formula & space group & case & functional & remark & result \\
\hline
BaNb$_2$O$_{11}$P$_2$ & R$\bar{3}$c & temp. 300 K & DFT (r2SCAN) & - & frequency below which heat is carried (50%) 73 cm-1; frequency below which heat is carried (90%) 398 cm-1 \\
Ba$_5$Bi$_2$OSe & P4/mmm & conduction electrons & HSE06+SOC & - & Seebeck coefficient at 600 K (doping 1e+18 per cm³) -383 μV/K; Seebeck coefficient at 600 K (doping 1e+19 per cm³) -236 μV/K; Seebeck coefficient at 600 K (doping 1e+20 per cm³) -99 μV/K; Seebeck coefficient at 600 K (doping 1e+21 per cm³) -79 μV/K \\
(010)-oriented FN$_5$Y$_6$ surface & C2/m & thickness t = 10.3 Å & HSE12s & - & density of states within about 0.2 eV of the Fermi level 0.178 states/eV per atom \\
barium platinum fluoride (Ba$_2$PtF$_6$) & Cmce & - & r²SCAN+SOC & - & valence spin splitting 0.00 meV; valence spin splitting coefficient α 0.00 eV Å; conduction spin splitting 0.00 meV; conduction spin splitting coefficient α 0.00 eV Å \\
intermetallic ZrVCr & Imma & - & DFT (r2SCAN) & - & colour CIELAB (L*) 82; colour CIELAB (a*) 4; colour CIELAB (b*) 3; colour CIELAB (C*) 5 \\
HfZrO4 & Pc & W on Hf's site next to Y on Zr's site, an ordered alloy & hybrid DFT (HSE06) & some electrons of W_Hf–Y_Zr(-7) may be the host's own; W_Hf–Y_Zr(-7) may not be converged; some electrons of W_Hf(-6) may be the host's own; W_Hf(-6) may not be converged; the host may rearrange around W_Hf(-6) & binding energy (positive if they attract) (W_Hf(-6) + Y_Zr(-1) → W_Hf–Y_Zr(-7)) -0.37 eV \\
intermetallic LaZn$_5$ & P6/mmm & - & DFT (r2SCAN) & - & plasma energy 4.3 eV; root mean square Fermi speed 0.60 ×10⁶ m/s; coupling weighted logarithmic mean phonon energy 10 meV; coupling weighted root mean square phonon energy 13 meV; lambda times mean square phonon energy 88 meV²; phonon energy below which half of lambda lies 11 meV \\
intermetallic TaFeRh$_2$ & P4/mmm & - & DFT (r2SCAN) & - & density of states within about 0.2 eV of the Fermi level 0.449 states/eV per atom; mean Fermi velocity 4.659 10⁵ m/s; spin polarisation near the Fermi level -68.03 %; largest spin moment on one atom 2.847 μB \\
strontium silver silicide (SrAg$_3$Si) & P4/nmm & - & DFT (r2SCAN) & - & width of hyperbolic range 0.00 eV; mean interband ε2 from 800 to 2500 nm 16 \\
tantalum boride (TaB) & Cmcm & -0.8% biaxial strain parallel to (001) & MACE-MPA-0 (machine-learned potential) & - & lowest optical phonon at the zone centre (negative if imaginary) 165.4 cm⁻¹ \\
titanium silver boride (TiAgB) & Cmcm & - & DFT (r2SCAN) & - & volume 13 Å³ per atom \\
CaAl2SiO6 & Cc & electrons & r²SCAN+SOC & - & highest power factor over relaxation time (300 K) 2.8 ×10¹⁰ W/(m K² s); highest power factor over relaxation time (600 K) 7.6 ×10¹⁰ W/(m K² s); highest power factor over relaxation time (900 K) 14 ×10¹⁰ W/(m K² s) \\
Y2Sc2Cu4O4TeSe3 & I4mm & - & SevenNet-0 (machine-learned potential) & - & energy of formation -1.9 eV per atom \\
zircon-type HfO$_4$Si & - & - & DFT (r2SCAN) & - & rms displacement along one axis at 298 K (Hf) 0.050 Å; rms displacement along one axis at 298 K (Si) 0.053 Å; rms displacement along one axis at 298 K (O) 0.071 Å \\
barium calcium cobalt nitride (BaCaCoN$_2$) & C2/m & - & WC & doubtful: it includes the strain energy of another functional's geometry & energy of formation -0.8 eV per atom \\
SeTeZn$_2$ & P$\bar{4}$m2 & self-localized electron & r²SCAN+rVV10 & no self-trapped carrier was found & trapping energy 0.00 eV \\
intermetallic Ni$_8$Zn & I4/mmm & - & DFT (r2SCAN) & - & nearest neighbours (Ni–Ni) 2.44 Å; nearest neighbours (Ni–Zn) 2.49 Å \\
Nb$_2$S$_7$Sb$_2$ & Imm2 & - & r²SCAN+rVV10 shifted to the HSE06 gap & - & calculated onset above band gap 0.22 eV; onset of direct absorption at 10 per μm 1.10 eV; efficiency of an ideal solar cell 0.5 μm thick by direct absorption 22.5 % \\
intermetallic FeNi$_3$Al$_4$ & P4/mmm & - & SCAN+rVV10 & - & calculated band gap 0.0 eV \\
cesium manganese selenide (Cs$_2$MnSe$_2$) & Ibam & - & r²SCAN+SOC & - & magnetic anisotropy constant 0.0095 MJ/m³; magnetic anisotropy energy 0.011 meV per magnetic atom \\
cesium sodium antimonide (CsNa$_2$Sb) & Fm$\bar{3}$m & - & SCAN & - & calculated smallest direct gap 1.283 eV \\
Ba2CuAu6Sn & C2/m & - & DFT (r2SCAN) & - & resistivity times mean free path along worst axis 42.0 ×10⁻¹⁶ Ω m² \\
AsSe2S3F & P1 & - & rVV10 & - & lowest optical phonon at the zone centre (negative if imaginary) 27.73 cm⁻¹ \\
intermetallic Au$_4$GaSn & C2/m & - & DFT (r2SCAN) & - & width of hyperbolic range 0.00 eV; mean interband ε2 from 800 to 2500 nm 33 \\